Calculated properties

Formula  Space group  Theory  Remark  Formation energy per atom [eV atom⁻¹]
UCI  #12  r2SCAN+rVV10  -  -0.7
Cr2(CN2)3  #12  r2SCAN+rVV10  -  -0.3
MnSnS2  #59  DFT-r2SCAN  -  -0.7
Ti6CuZn2  #139  DFT-r2SCAN  -  -0.2
ordered Sn0.5Ge0.5Te  #8  DFT-PBEsol  -  -0.2
Gd3Ru  #62  DFT-r2SCAN  -  -0.2
filled skutterudite ThOs4As12  -  DFT-r2SCAN  -  -0.4
hexagonal BaZrSe3  #194  r2SCAN+rVV10  -  -1.9
VMoN  #109  DFT-r2SCAN  -  -0.7
LaScSi2H2  #38  DFT-r2SCAN  -  -0.7
Fe8C  #139  DFT-r2SCAN  -  0.1
CsSrCuC4  Cm  DFT-r2SCAN  -  0.3
Cr3Si-type Nb3Os  -  DFT-r2SCAN  -  -0.3
ReRhPt  I4mm  DFT-r2SCAN  -  -0.2
Ba2AgH4  #139  DFT-r2SCAN  -  -0.4
TaWCSi  R3m  rSCAN  doubtful: it includes the strain energy of another functional's geometry  -0.1
ZnCo2F6  #136  r2SCAN+U  -  -2.4
RbBaInAs2  #36  DFT-HSE06  -  -0.8
RuCoGa2  #123  DFT-PBEsol  -  -0.3
SrCrHO2  #123  DFT-r2SCAN  -  -2.1
HgIn2Se4  #115  HSE06+D3  -  -0.4
Cd2ZnTe3  Imm2  PET-MAD-S 1.6+D3(BJ) (machine-learned potential)  -  -0.5
Fe3O3(AsO4)  R3m  r2SCAN+U  -  -1.6
Hf5S7Se3  P3m1  r2SCAN+D3(BJ)  doubtful: it includes the strain energy of another functional's geometry  -1.8